Calculated properties

| crystal | space group | system | functional | result |
|---|---|---|---|---|
| CdAg2Se4 | I41/a, No. 88 | - | DFT (PBEsol) | electronic DOS in a window of about ±0.4 eV centered on the Fermi energy 0.361 states/eV per atom |
| Ni2RuCo | Pmm2, No. 25 | Pmm2 atomic arrangement | DFT (PBEsol) | electronic DOS in a window of about ±0.4 eV centered on the Fermi energy 1.414 states/eV per atom; spin polarisation near the Fermi level -22.33 %; largest atomic spin magnetic moment 1.501 μ_B |
| InCu2BaS4 | I-42m, No. 121 | - | r2SCAN meta-GGA | electronic DOS in a window of about ±0.4 eV centered on the Fermi energy 0.342 states/eV per atom |
| Ru3V2Ge2 | R3m, No. 160 | - | TM | electronic DOS in a window of about ±0.4 eV centered on the Fermi energy 0.275 states/eV per atom |
| rock-salt ScS | Fm-3m | Sn substituting for Sc, 1 in 16 | DFT-LDA | electronic DOS in a window of about ±0.4 eV centered on the Fermi energy 0.522 states/eV per atom |
| D019 Ir3W | - | In at the W position, substituted fraction x = 1/6 | r2SCAN+rVV10 | electronic DOS in a window of about ±0.4 eV centered on the Fermi energy 0.426 states/eV per atom |
| BiCaBa2O6 | R-3, No. 148 | neutral O vacancy, 30 atoms per supercell | HSE06 hybrid DFT | electronic DOS in a window of about ±0.4 eV centered on the Fermi energy 0.563 states/eV per atom |
| InVO3 | R3c, No. 161 | - | DFT-LDA | electronic DOS in a window of about ±0.4 eV centered on the Fermi energy 0.556 states/eV per atom; spin polarisation near the Fermi level 97.11 %; largest atomic spin magnetic moment 1.755 μ_B |
| Ga2Al5As4Bi3 | R3m, No. 160 | in the Ga2Al5P4Bi3 lattice | r2SCAN meta-GGA | electronic DOS in a window of about ±0.4 eV centered on the Fermi energy 0.039 states/eV per atom; G_Hill 34.57 GPa; aggregate Young's modulus Y (VRH) 89.99 GPa; elastic tensor component C11 128.7 GPa; elastic tensor component C12 52.65 GPa; elastic tensor component C13 43.55 GPa |
| Fe5Co3B4 | Cm | - | HISS | electronic DOS in a window of about ±0.4 eV centered on the Fermi energy 0.262 states/eV per atom; spin polarisation near the Fermi level -14.17 %; largest atomic spin magnetic moment 3.204 μ_B |
| Sc4SbTe3 | Cmmm | neutral Sc interstitial, 32-atom cell | DFT-LDA | electronic DOS in a window of about ±0.4 eV centered on the Fermi energy 0.738 states/eV per atom |
| ordered La3GeSe0.5S1.5 | C2, No. 5 | - | DFT (PBEsol) | electronic DOS in a window of about ±0.4 eV centered on the Fermi energy 0.385 states/eV per atom; G_Hill 41.09 GPa; aggregate Young's modulus Y (VRH) 104.0 GPa; highest Γ-point phonon frequency of the simulation cell 237.4 cm⁻¹; mixing energy relative to La3GeSe2 and La3GeS2 in the Immm structure 2.828 meV per atom; ν_VRH 0.265 |